First-principles data

Compound & Space group & Functional & Remark & Result & experimental value \\
\hline
Sc7As3 & P63mc & r2SCAN meta-GGA & - & cell volume per atom 21.0 Å³/atom & - \\
palladium platinum sulfide PdPtS$_{2}$ & No. 47 & r2SCAN+rVV10 & - & density ρ 8.19 g cm⁻³; decomposition energy (negative if stable) 12 meV atom⁻¹; E$_{coh}$ 4.66 eV atom⁻¹ & - \\
theta-TaN & No. 187 & DFT (PBEsol) & - & enthalpy of formation -1.36 eV atom⁻¹ & TaN (phase not stated): formation enthalpy -1.307 eV/atom (298 K) \\
Mn-Pt-Ag-Al compound MnPtAgAl & No. 216 & DFT (PBE) & - & magnetization M 0.99 μ_B/atom & - \\
tantalum hafnium carbide Ta$_{2}$HfC$_{3}$ & No. 139 & r2SCAN meta-GGA & without LO-TO splitting & highest Γ-point phonon frequency 650 cm-1 & - \\
titanium tantalum boride TiTaB$_{2}$ & No. 123 & DFT (PBEsol) & without LO-TO splitting & highest Γ-point phonon frequency 634 cm-1 & - \\
BaMg2Se3 & Cmc21 & HSE06 hybrid DFT & - & computed direct gap E$_{g}$^dir 3.48 eV & - \\
cesium thallium fluoride Cs$_{3}$TlF$_{6}$ & No. 225 & r2SCAN meta-GGA & - & magnetization M 0.00 μ_B/atom & - \\